DFT results

bismuth sodium titanate (NaBiTi2O6) (I4mm) / r²SCAN / cell volume 252.6 Å³ / number of formula units Z 2
W3MoSSe7 (P3m1) / PBE+D3(BJ) / cell volume (12 atoms) 233.7 Å³ / volume per atom 19.48 Å³
Ca3ZrCAs2 (P-6m2) / MACE-MPA-0 (machine-learned potential) / cell volume (7 atoms) 178.8 Å³ / volume per atom 25.54 Å³
Cs2MnVF6 (Pmma) / r2SCAN+U / cell volume 375.6 Å³ / number of formula units Z 2 / volume per atom 18.78 Å³
NaFeSe2 (Pna21) / r2SCAN+rVV10 / cell volume 391.8 Å³ / number of formula units Z 4
Pt2Mo-type VNi2 (Immm) / MACE-MPA-0 (machine-learned potential) / cell volume 69.40 Å³ / number of atoms in the cell 6
radium telluride (RaTe) (Cmcm) / r²SCAN / cell volume 354.7 Å³ / number of formula units Z 4
SrPdBi3 (Pmn21) / r2SCAN+rVV10 / cell volume 296.1 Å³ / number of formula units Z 2 / volume per atom 29.61 Å³
platinum silicide (PtSi) (P4/nmm) / PBE / cell volume 59.23 Å³ / number of formula units Z 2
CuPd3F9 (Cc) / r²SCAN / cell volume 763.4 Å³ / number of formula units Z 4
stannite copper zinc germanium sulfide (I-42m) / HSE06 / cell volume 302.2 Å³ / number of atoms in the cell 16 / volume per atom 18.89 Å³
vanadium diselenide (VSe2) (R3m) / LDA (remark: doubtful) / cell volume (hexagonal axes) 164.2 Å³ / number of atoms in the cell 9 / volume per atom 18.25 Å³